Calculated properties

With r2SCAN meta-GGA, we obtain for rock-salt LaO a transport spin polarization (negative if minority spins dominate) of 0.0 %, a lowest intraband plasma frequency over all polarization directions of 6.75 eV, an intraband plasma frequency maximised over crystal directions of 6.75 eV, a ρλ product of 8.8 10⁻¹⁶ Ω m², a (ρλ)_min (best transport axis) of 8.8 10⁻¹⁶ Ω m² and a ρλ along the worst axis of 8.8 10⁻¹⁶ Ω m².
With r2SCAN meta-GGA, we obtain for hexagonal TaNb₂InC₂ (P6₃/mmc) a transport spin polarization (negative if minority spins dominate) of 0.0 %, a lowest intraband plasma frequency over all polarization directions of 1.67 eV, an intraband plasma frequency maximised over crystal directions of 2.51 eV, a ρλ product of 36.1 10⁻¹⁶ Ω m², a (ρλ)_min (best transport axis) of 29.7 10⁻¹⁶ Ω m² and a ρλ along the worst axis of 64.0 10⁻¹⁶ Ω m².
Calculations on tetragonal Mn₂FeNi (P4mm) with r2SCAN meta-GGA yield a transport spin polarization (negative if minority spins dominate) of 0.0 %, a lowest intraband plasma frequency over all polarization directions of 1.36 eV, an intraband plasma frequency maximised over crystal directions of 3.63 eV, a ρλ product of 21.8 10⁻¹⁶ Ω m², a (ρλ)_min (best transport axis) of 16.7 10⁻¹⁶ Ω m² and a ρλ along the worst axis of 55.1 10⁻¹⁶ Ω m².
Calculations on orthorhombic La₃Si₂I₂ (Immm) with r2SCAN+rVV10 yield a transport spin polarization (negative if minority spins dominate) of 0.0 %, a vF (rms) of 5.08 10⁵ m/s, a lowest intraband plasma frequency over all polarization directions of 0.33 eV, a ρλ product of 54.0 10⁻¹⁶ Ω m², a (ρλ)_min (best transport axis) of 24.4 10⁻¹⁶ Ω m² and a maximum plasma frequency of 3.24 eV.
With r2SCAN meta-GGA, we obtain for hexagonal LaPtCd (P-62m) a transport spin polarization (negative if minority spins dominate) of 0.0 %, a lowest intraband plasma frequency over all polarization directions of 3.07 eV, an intraband plasma frequency maximised over crystal directions of 4.20 eV, a ρλ product of 16.5 10⁻¹⁶ Ω m², a (ρλ)_min (best transport axis) of 11.5 10⁻¹⁶ Ω m² and a ρλ along the worst axis of 21.2 10⁻¹⁶ Ω m².
With r2SCAN meta-GGA, we obtain for orthorhombic Y₅GaGe₂ (Cmcm) a transport spin polarization (negative if minority spins dominate) of 0.0 %, a lowest intraband plasma frequency over all polarization directions of 0.88 eV, an intraband plasma frequency maximised over crystal directions of 0.95 eV, a ρλ product of 90.6 10⁻¹⁶ Ω m², a (ρλ)_min (best transport axis) of 82.7 10⁻¹⁶ Ω m² and a ρλ along the worst axis of 97.0 10⁻¹⁶ Ω m².
Calculations on tetragonal Sr₇Ti₉P₄O₁₆ (P4/mmm) with r2SCAN meta-GGA yield a transport spin polarization (negative if minority spins dominate) of 0.0 %.
With r2SCAN meta-GGA, we obtain for orthorhombic Ca₄Ga₃Te (Cmcm) a transport spin polarization (negative if minority spins dominate) of 0.0 %, a lowest intraband plasma frequency over all polarization directions of 0.85 eV, an intraband plasma frequency maximised over crystal directions of 3.39 eV, a ρλ product of 29.6 10⁻¹⁶ Ω m², a (ρλ)_min (best transport axis) of 21.1 10⁻¹⁶ Ω m² and a ρλ along the worst axis of 131.4 10⁻¹⁶ Ω m².